Computed values

r²SCAN gives orthorhombic Tm3B5O12 (space group Pmna, No. 53) (remark: 4f moments left out) a total spin moment of 0.00 μB per formula unit.